Calculated properties

## AuCu3-type ScGa3
PBE results
net moment: 0.0 μB/atom

## B1 Eu1 In1 S4 (No. 40)
r²SCAN+rVV10 results
density: 4.56 g/cm³
energy above competing phases: 14 meV/atom
cohesive energy: 4.55 eV/atom